formula, symmetry, functional, remark, result
Ba3InMg2, Cmmm, r²SCAN, -, elastic constant C11 40.7 GPa; elastic constant C12 1.4 GPa; elastic constant C13 14.8 GPa; elastic constant C22 40.7 GPa; elastic constant C23 14.5 GPa; elastic constant C33 27.3 GPa
Ir2LaP2, P4/nmm, r²SCAN, -, elastic constant C11 285 GPa; elastic constant C12 140 GPa; elastic constant C13 129 GPa; elastic constant C33 304 GPa; elastic constant C44 99.9 GPa; elastic constant C66 100 GPa
HfIrRhZr, F-43m, r²SCAN, elastically unstable, elastic constant C11 191 GPa; elastic constant C12 198 GPa; elastic constant C44 54.8 GPa
Ca3LaMn4O12, Pm, r²SCAN+U, -, elastic constant C46 -2.4 GPa
double perovskite CuIrLa2O6, P-1, r²SCAN, -, elastic constant C24 -0.7 GPa; elastic constant C25 4.3 GPa; elastic constant C26 4.2 GPa; elastic constant C34 0.8 GPa; elastic constant C35 8.2 GPa; elastic constant C36 7.4 GPa
C9H18N2O4, P21, r²SCAN+rVV10, -, elastic constant C44 6.1 GPa; elastic constant C55 3.5 GPa; elastic constant C66 4.1 GPa; elastic constant C15 -0.3 GPa; elastic constant C25 0.6 GPa; elastic constant C35 -0.2 GPa
C11H11NO3, P-1, r²SCAN+rVV10, -, elastic constant C45 -0.2 GPa; elastic constant C46 -0.5 GPa; elastic constant C56 1.2 GPa
CoS3Y, Pnma, r²SCAN, -, elastic constant C44 65.1 GPa; elastic constant C55 56.5 GPa; elastic constant C66 84.2 GPa
B2BaCaPd8, P6/mmm, r²SCAN, -, elastic constant C11 189 GPa; elastic constant C12 96.9 GPa; elastic constant C13 79.4 GPa; elastic constant C33 221 GPa; elastic constant C44 40.9 GPa
La2SrTe3, Immm, r²SCAN+rVV10, -, elastic constant C44 14.1 GPa; elastic constant C55 61.7 GPa; elastic constant C66 14.4 GPa
La3ScSn2, Immm, r²SCAN, -, elastic constant C44 24.2 GPa; elastic constant C55 20.6 GPa; elastic constant C66 40.8 GPa
AlCaMg6, Amm2, r²SCAN, elastically unstable, elastic constant C44 -9.1 GPa; elastic constant C55 18.8 GPa; elastic constant C66 14.3 GPa
Ba2In6Ir, P-3m1, r²SCAN, elastically unstable, elastic constant C11 34.0 GPa; elastic constant C12 30.0 GPa; elastic constant C13 39.2 GPa; elastic constant C33 81.4 GPa; elastic constant C44 15.7 GPa; elastic constant C14 -11.4 GPa
PtYZn11, C2/m, r²SCAN, -, elastic constant C46 3.3 GPa
CuLa2O6Pt, P21/m, r²SCAN, -, elastic constant C11 302 GPa; elastic constant C12 97.6 GPa; elastic constant C13 105 GPa; elastic constant C22 314 GPa; elastic constant C23 104 GPa; elastic constant C33 223 GPa
Cd2HgSe3, Cc, r²SCAN+rVV10 and r²SCAN, -, elastic constant C11 77.0 GPa; elastic constant C12 44.5 GPa; elastic constant C13 40.2 GPa; elastic constant C22 77.1 GPa; elastic constant C23 40.2 GPa; elastic constant C33 81.9 GPa
Rh2ScTi, P4/mmm, r²SCAN, -, elastic constant C11 267 GPa; elastic constant C12 100 GPa; elastic constant C13 137 GPa; elastic constant C33 219 GPa; elastic constant C44 58.9 GPa; elastic constant C66 49.5 GPa
MnPt4, C2/m, r²SCAN, -, elastic constant C44 106 GPa; elastic constant C55 68.9 GPa; elastic constant C66 110 GPa; elastic constant C15 13.3 GPa; elastic constant C25 3.5 GPa; elastic constant C35 -18.4 GPa
Ga3SnSr4, Pmm2, r²SCAN, -, elastic constant C44 20.6 GPa; elastic constant C55 21.8 GPa; elastic constant C66 30.8 GPa
Rh2SnTi, I4/mmm, r²SCAN, -, elastic constant C11 263 GPa; elastic constant C12 169 GPa; elastic constant C13 166 GPa; elastic constant C33 299 GPa; elastic constant C44 80.5 GPa; elastic constant C66 145 GPa
Ba2In5SnSr3, P-6m2, r²SCAN, -, elastic constant C11 52.4 GPa; elastic constant C12 24.0 GPa; elastic constant C13 17.5 GPa; elastic constant C33 68.0 GPa; elastic constant C44 17.3 GPa
IrNiScSn, F-43m, r²SCAN, -, elastic constant C11 190 GPa; elastic constant C12 155 GPa; elastic constant C44 88.1 GPa
Ga2IrSc3, P4/mmm, r²SCAN, elastically unstable, elastic constant C11 109 GPa; elastic constant C12 122 GPa; elastic constant C13 91.7 GPa; elastic constant C33 122 GPa; elastic constant C44 79.1 GPa; elastic constant C66 78.6 GPa
hafnium germanate (HfGeO4), I41/amd, r²SCAN, -, elastic constant C11 394 GPa; elastic constant C12 84.1 GPa; elastic constant C13 149 GPa; elastic constant C33 466 GPa; elastic constant C44 95.7 GPa; elastic constant C66 42.8 GPa